DFT results

* Sr₂Pt₃AuIn₄ (P-4m2): r2SCAN DOS at the Fermi level (SOC included) 0.46 per eV per atom
* WCoPt₆ (C2/m): r2SCAN DOS at the Fermi level (SOC included) 0.67 per eV per atom, cohesion energy calculated with SO coupling 5.58 eV/atom
* Au₃Zn₅ (Cmmm): r2SCAN DOS at the Fermi level (SOC included) 0.24 per eV per atom
* TiTaMnFe (F-43m): r2SCAN DOS at the Fermi level (SOC included) 0.20 per eV per atom, cohesion energy calculated with SO coupling 5.16 eV/atom
* Ni₂AuSn (Fm-3m): r2SCAN DOS at the Fermi level (SOC included) 0.50 per eV per atom
* HfNi4Al3 (P4/mmm): r2SCAN DOS at the Fermi level (SOC included) 0.47 per eV per atom, cohesion energy calculated with SO coupling 4.99 eV/atom
* Mg2Pt4In3 (Cmce): r2SCAN DOS at the Fermi level (SOC included) 0.32 per eV per atom
* Ni₅RhPt₄ (P4/mmm): r2SCAN DOS at the Fermi level (SOC included) 0.99 per eV per atom, cohesion energy calculated with SO coupling 4.96 eV/atom
* LaNiAuAl₂ (P4/nmm): r2SCAN DOS at the Fermi level (SOC included) 0.67 per eV per atom
* MgAuAs (P6₃/mmc): r2SCAN DOS at the Fermi level (SOC included) 0.10 per eV per atom
* CaMgAu₂Sb₂ (Pm): r2SCAN DOS at the Fermi level (SOC included) 0.06 per eV per atom
* Ti₂Pt₃Ga (P2/m): r2SCAN DOS at the Fermi level (SOC included) 0.31 per eV per atom